First-principles data

MnP-type NiGe by SevenNet-0 (machine-learned potential) => unit cell volume (Z = 4) 109.2 Å³
Ba₃Ir₂O₉ (P6₃/mmc, No. 194) by DFT-r2SCAN => unit cell volume (56 atoms) 838.9 Å³